Computed values

tristrontium aluminate (C2/c), temperature: 900, bands: hse06, carriers: electrons, doping: 19 by AMSET without the carriers' screening of phonons (r2SCAN's bands fitted to HSE06's, with spin-orbit coupling) → Seebeck coefficient calculated with AMSET at 900 K and an electron concentration of 10¹⁹ cm⁻³ -315 μV K⁻¹, AMSET power factor at 900 K and optimal electron doping 1.7 μW/(cm K²), maximum n-type power factor along the best axis at 900 K (AMSET) 1.9 μW/(cm K²), best-to-worst-axis S²σ ratio at 900 K from AMSET, at the electron concentration that maximizes the best-axis S²σ 1.4, peak n-type ZT at 900 K with an assumed lattice thermal conductivity 0.13